Computed values

Q: What does GGA-PBE give for CoCl2 [R-3m]?
A: The magnetic moment per formula unit is 0.00 μB.

Task: estimate the r2SCAN+rVV10 result for Cs2Sr2BiAs [P4mm].
Answer: magnetic moment per formula unit 0.00 μB

Q: What does r2SCAN+U give for NiSbO4 [No. 109]?
A: The magnetic moment per formula unit is 1.00 μB.

Task: estimate the r2SCAN+rVV10 result for CsK3Mg4F12 [No. 63].
Answer: magnetic moment per formula unit 0.00 μB

Task: estimate the revPBE result for marcasite chromium diantimonide (remark: in its own antiferromagnetic order).
Answer: magnetic moment per formula unit 0.00 μB

Q: What does HSE give for BaMnPBi [No. 139]?
A: The magnetic moment per formula unit is 0.00 μB.

Q: What does r2SCAN+U give for NiGa2CrO6 [No. 15]?
A: The magnetic moment per formula unit is 4.0 μB.

Task: estimate the mBEEF result for L12 FePt3 [Pm-3m] (remark: not the ground state).
Answer: magnetic moment per formula unit 4.42 μB

Task: estimate the r²SCAN result for Cs2HfBrCl5 [No. 8].
Answer: magnetic moment per formula unit 0.00 μB

Task: estimate the r²SCAN result for BaFe2OSe2 [No. 59].
Answer: magnetic moment per formula unit 0.00 μB

Task: estimate the GGA-PBE result for Co4Pd8PbSb3 [No. 25] (remark: another spin order may be lower).
Answer: magnetic moment per formula unit 6.38 μB

Q: What does r2SCAN+rVV10 give for PtSnI6 [No. 132]?
A: The magnetic moment per formula unit is 0.00 μB.